Computed values

formula	symmetry	theory	result
Lu2Mo2C3	C2/m	r2SCAN	elastic stiffness C44 89.0 GPa; elastic stiffness C55 81.9 GPa; elastic stiffness C66 95.4 GPa; elastic stiffness C15 -34.5 GPa; elastic stiffness C25 0.5 GPa; elastic stiffness C35 -3.8 GPa
CdO₂Zn	Cmc2₁	r2SCAN	elastic stiffness C11 223 GPa; elastic stiffness C12 82.4 GPa; elastic stiffness C13 106 GPa; elastic stiffness C22 165 GPa; elastic stiffness C23 128 GPa; elastic stiffness C33 224 GPa
CeF₅Li	I4₁/a	r2SCAN	elastic stiffness C16 -1.0 GPa
CuC₄ONH₇Cl	C2/m	r²SCAN+rVV10	elastic stiffness C11 18.6 GPa; elastic stiffness C12 10.8 GPa; elastic stiffness C13 15.6 GPa; elastic stiffness C22 16.9 GPa; elastic stiffness C23 9.1 GPa; elastic stiffness C33 29.2 GPa